Computed values

Within r²SCAN, β-molybdenum monoboride is found to have a magnetic moment of 0.00 μB per formula unit.
Within r²SCAN+U+rVV10, triclinic Br8 Ge2 Mn1 Sn1 (space group #2) is found to have a net moment per formula unit of 0.00 μB.